Calculated properties

formula  space group  case  theory  remark  result
Ge1 Hf1 Te4  Cmc2<sub>1</sub>  -  r²SCAN+rVV10 and r²SCAN  -  max. longitudinal piezo coefficient e 0.36 C m⁻²; effective d<sub>33</sub> along the optimum direction 8.9 pC/N; maximum shear piezoelectric charge constant 13.6 pC/N; hydrostatic piezoelectric strain coefficient (magnitude) 7.7 pC/N; highest longitudinal piezoelectric coefficient g 72.8 mV m/N; square of the maximum thickness-mode electromechanical coupling factor 2.3 %
moganite (SiO<sub>2</sub>)  -  sulfur substitutional on oxygen, crystallographic site 8f, atomic coordinates (0.11, 0.16, 0.93)  r²SCAN with HSE06 band edges  further charges may be stable  ZPL of the conduction-band-to-defect transition (initial charge state +1) 6.03 eV; reorganization energy for electron capture by the q = +1 defect 1.11 eV; mean phonon energy E<sub>ph</sub> for capture of an electron by the +1 charge state 84 meV; lower limit of the Huang-Rhys parameter for electron capture at q = +1 13.3; classical barrier for nonradiative electron capture in the +1 charge state 5.45 eV; vertical emission energy for radiative electron capture by the +1 state 4.92 eV
calcium aluminum silicide (CaAlSi)  I4<sub>1</sub>md  -  DFT (r2SCAN)  -  interband part of Im ε(ω) at a photon energy of 0.5 eV 17; interband part of Im ε(ω) at a photon energy of 0.75 eV 9.7; interband part of Im ε(ω) at a photon energy of 1 eV 9.1; interband part of Im ε(ω) at a photon energy of 1.25 eV 13; interband part of Im ε(ω) at a photon energy of 1.5 eV 13; interband part of Im ε(ω) at a photon energy of 2 eV 12
scandium indium oxide (Sc<sub>9</sub>In<sub>3</sub>O<sub>2</sub>)  P-3m1  -  DFT (r2SCAN)  -  magnetization M 0.27 μB per atom